Simulation summary

We ran r2SCAN meta-GGA on Bi2 Mn1 S4 in C2/m and found that its shear modulus μ is 13.8 GPa, its Young's modulus (Y) is 36.3 GPa, its Poisson ratio (ν) is 0.32, its crystallographic density Dx is 5.94 g/cm^3, its B is 31.3 GPa and its universal elastic anisotropy (AU) is 11.
We ran r2SCAN meta-GGA on La4PtO7 in C2/m and found that its shear modulus μ is 57.4 GPa, its Young's modulus (Y) is 150 GPa, its Poisson ratio (ν) is 0.30, its crystallographic density Dx is 7.67 g/cm^3, its B is 119 GPa and its universal elastic anisotropy (AU) is 1.2.
When O6 Pt2 Sn1 in Pm is calculated with r2SCAN meta-GGA, the shear modulus μ is 46 GPa and the Young's modulus (Y) is 117 GPa.
When ordered Hf0.75Ti0.25 in P6_3/mmc is calculated with r2SCAN meta-GGA, the shear modulus μ is 58.4 GPa, the Young's modulus (Y) is 149 GPa, the Poisson ratio (ν) is 0.28, the crystallographic density Dx is 11.5 g/cm^3, the B is 111 GPa and the universal elastic anisotropy (AU) is 0.01.
We ran r2SCAN+rVV10 on As1 Hg1 Na1 in Pnma and found that its shear modulus μ is 17 GPa and its Young's modulus (Y) is 46 GPa.
When Ag1 Y1 Zn4 in P6/mmm is calculated with r2SCAN meta-GGA, the shear modulus μ is 37.6 GPa, the Young's modulus (Y) is 98.1 GPa, the Poisson ratio (ν) is 0.31, the crystallographic density Dx is 7.23 g/cm^3, the B is 82.4 GPa and the universal elastic anisotropy (AU) is 0.45.
We ran r2SCAN meta-GGA on Ir1 Rh4 in I4/m and found that its shear modulus μ is 178 GPa, its Young's modulus (Y) is 446 GPa, its Poisson ratio (ν) is 0.25, its crystallographic density Dx is 14.5 g/cm^3, its B is 303 GPa and its universal elastic anisotropy (AU) is 0.25.
When Ni3 Sn1 in Pmmn is calculated with r2SCAN meta-GGA, the shear modulus μ is 66.6 GPa, the Young's modulus (Y) is 179 GPa, the Poisson ratio (ν) is 0.34, the crystallographic density Dx is 9.76 g/cm^3, the B is 188 GPa and the universal elastic anisotropy (AU) is 0.27.
We ran r2SCAN meta-GGA on HfTi4Bi in C2/m and found that its shear modulus μ is 56.1 GPa, its Young's modulus (Y) is 142 GPa, its Poisson ratio (ν) is 0.27, its crystallographic density Dx is 8.30 g/cm^3, its B is 103 GPa and its universal elastic anisotropy (AU) is 0.99.
When NbTe4 in P4/ncc is calculated with r2SCAN+rVV10, the shear modulus μ is 25.7 GPa, the Young's modulus (Y) is 64.0 GPa, the Poisson ratio (ν) is 0.25, the crystallographic density Dx is 6.75 g/cm^3, the B is 42.1 GPa and the universal elastic anisotropy (AU) is 1.2.
We ran r2SCAN meta-GGA on Pt2 Sn2 V1 Y1 in Pmn2_1 and found that its shear modulus μ is 51.4 GPa, its Young's modulus (Y) is 136 GPa, its Poisson ratio (ν) is 0.32, its crystallographic density Dx is 9.98 g/cm^3, its B is 125 GPa and its universal elastic anisotropy (AU) is 0.05.
When Ga1 Mg1 Sr1 in C2/m is calculated with r2SCAN meta-GGA, the shear modulus μ is 19.6 GPa, the Young's modulus (Y) is 48.7 GPa, the Poisson ratio (ν) is 0.24, the crystallographic density Dx is 3.60 g/cm^3, the B is 29.2 GPa and the universal elastic anisotropy (AU) is 2.1.
We ran r2SCAN meta-GGA on Al4 Pt1 Sr2 Zn3 in P-4m2 and found that its shear modulus μ is 31.7 GPa, its Young's modulus (Y) is 82.0 GPa, its Poisson ratio (ν) is 0.29, its crystallographic density Dx is 5.49 g/cm^3 and its B is 66.2 GPa.
We ran r2SCAN meta-GGA on Al4 Ga2 Pt1 Y1 in P4/mmm and found that its shear modulus μ is 55.6 GPa, its Young's modulus (Y) is 142 GPa, its Poisson ratio (ν) is 0.27, its crystallographic density Dx is 6.07 g/cm^3, its B is 105 GPa and its universal elastic anisotropy (AU) is 0.30.
We ran r2SCAN meta-GGA on YPd4Sn3 in Pm and found that its shear modulus μ is 30.4 GPa, its Young's modulus (Y) is 83.7 GPa, its Poisson ratio (ν) is 0.38, its crystallographic density Dx is 9.32 g/cm^3, its B is 111 GPa and its universal elastic anisotropy (AU) is 0.53.
When RbTmHfSe4 in P-1 is calculated with r2SCAN+rVV10, the shear modulus μ is 18 GPa and the Young's modulus (Y) is 45 GPa.